According to r²SCAN+U, tetragonal Cr2CdNdO8 (I-4m2) has a m_e* (∥ ab) of 1.9 mₑ and an electron m* (∥ c) of 1.8 mₑ.